Simulation summary

Compound, Space group, Case, Functional, Result
Ge3Pb3Sn4, #160, -, PBEsol+SOC, density of states within about 0.4 eV of the Fermi level 0.171 states/eV per atom
YZn6Zr5, #71, "V_Zn^{×} center (next to 1 Y, 6 Zn and 7 Zr), 24-atom host supercell", HSE06, density of states within about 0.4 eV of the Fermi level 0.603 states/eV per atom
ordered Mo0.5W0.5TlO4, #71, -, PBEsol, density of states within about 0.4 eV of the Fermi level 0.299 states/eV per atom
HgInGa4Se8, P-42m, "+1% biaxial strain in the (001) plane, other dimensions held", r2SCAN, "density of states within about 0.4 eV of the Fermi level 0.261 states/eV per atom; energy relative to the unstrained cell 1.186 meV/atom; mean in-plane stress, positive in tension 0.823 GPa"